First-principles data

Br3 Ti1 (#167)
functional: r2SCAN+rVV10
unit-cell volume (hexagonal axes): 629.3 Å³
number of atoms in the cell: 24

WZ AlAs
functional: PBEsol
cell volume: 91.58 Å³
number of atoms in the cell: 4

S2 Sn1 (#72)
functional: r2SCAN+rVV10
volume of the conventional unit cell (Z = 4): 348.2 Å³

Mn1 Ta2 W1 (#51)
functional: r²SCAN
cell volume V (Z = 2): 124.5 Å³

Ge4 V1 W1 (#123)
functional: PET-OMat-S (machine-learned potential)
volume of the conventional unit cell (Z = 1): 91.02 Å³

N3 W4 (#65)
functional: PET-MAD-S 1.6 (machine-learned potential)
volume of the unit cell (14 atoms): 153.9 Å³
volume per atom: 11.00 Å³

ZrNb2V2O6 (Cmcm)
functional: r2SCAN+U
cell volume V: 498.1 Å³
number of formula units Z: 4

LaAu2ZnGa (F222)
functional: HSE06
conventional cell volume: 425.1 Å³
number of atoms in the cell: 20

Cu1 In1 Ni2 (#123)
functional: LDA
unit-cell volume (Z = 1): 49.11 Å³
volume per atom: 12.28 Å³

Ag2GaAl2 (P-3m1)
functional: PBEsol
volume of the conventional unit cell (5 atoms): 88.89 Å³

CuSn2(AsO4)3 (Cc)
functional: r²SCAN
unit cell volume (72 atoms): 1053 Å³
volume per atom: 14.62 Å³

Nb2Te3 (P21/m)
functional: PET-OMAD-S (machine-learned potential)
unit cell volume (10 atoms): 237.9 Å³

Ag1 Cu9 (#83)
functional: EAM (force field)
cell volume: 124.2 Å³
number of formula units Z: 1

MnP-type PdGe
functional: revPBE+D3
volume of the unit cell (Z = 4): 125.1 Å³

Al1 Sc5 Sn1 Zr1 (#38)
functional: r²SCAN
unit-cell volume: 354.3 Å³
number of atoms in the cell: 16

B1 Li5 O4 (#41)
functional: r2SCAN+rVV10
cell volume V: 314.4 Å³
number of formula units Z: 4

K1 Na2 P1 (#59)
functional: r²SCAN
volume of the unit cell (Z = 2): 223.8 Å³

As2 Pb1 Sn1 (#122)
functional: optB88-vdW
cell volume: 485.9 Å³
number of atoms in the cell: 16
volume per atom: 30.37 Å³

ordered AlAs₀.₆Sb₀.₄ (#160)
functional: PBEsol
unit-cell volume (hexagonal axes, 30 atoms): 758.6 Å³

Nb₆Fe₇ mu phase
functional: r²SCAN
unit cell volume (hexagonal axes): 564.7 Å³
number of atoms in the cell: 39
volume per atom: 14.48 Å³

Al1 O4 W1 (#12)
functional: r²SCAN
unit cell volume: 238.4 Å³
number of atoms in the cell: 24

antifluorite Li₂O
functional: MACE-MPA-0+D3(BJ) (machine-learned potential)
unit cell volume: 95.52 Å³
number of atoms in the cell: 12

C₄H₁₁ClSi (#33)
functional: r2SCAN+rVV10
unit-cell volume: 688.8 Å³
number of formula units Z: 4

Ba2LaSbO6 (Fm-3m)
functional: SevenNet-l3i5 (machine-learned potential)
volume of the unit cell (Z = 4): 667.8 Å³

Cu2 F7 Li9 O2 (#139)
functional: r2SCAN+rVV10
volume of the conventional unit cell: 348.8 Å³
number of atoms in the cell: 40

Ge1 Sb1 Zr1 (#129)
functional: r²SCAN
volume of the unit cell: 127.3 Å³
number of atoms in the cell: 6

Y2AlInO6 (Cm)
functional: r²SCAN
conventional cell volume: 766.0 Å³
number of formula units Z: 6

Au1 Co2 In3 Ni4 (#6)
functional: PBEsol
unit cell volume: 150.7 Å³
number of formula units Z: 1

Mg1 O2 Sn1 (#156)
functional: PBEsol
volume of the conventional unit cell (Z = 4): 240.5 Å³

Mg7 S5 Se2 (#119)
functional: SevenNet-l3i5+D3(BJ) (machine-learned potential)
unit cell volume (28 atoms): 651.7 Å³
volume per atom: 23.28 Å³

Ni1 P1 (#61)
functional: PBE
unit cell volume: 204.3 Å³
number of atoms in the cell: 16

Ca1 I2 (#58)
functional: PBEsol
cell volume (6 atoms): 239.3 Å³
volume per atom: 39.89 Å³